Computed values

According to PET-OMat-S (machine-learned potential), orthorhombic AlCuTi2 (Pmmm, #47) has a volume of the unit cell of 60.80 Å³ and a number of formula units Z of 1. At the GGA-PBEsol level, monoclinic Al3AgNi (Cm, #8) shows a conventional cell volume of 148.6 Å³ and a number of formula units Z of 2. According to PET-OMAD-S (machine-learned potential), monoclinic ordered PtS0.5Te0.5 (P2_1/m, #11) has a cell volume of 161.8 Å³ and a number of atoms in the cell of 8. At the EAM (force field) level, tetragonal W5Ti4 (I4/mmm, #139) shows a cell volume of 299.1 Å³ and a number of atoms in the cell of 18.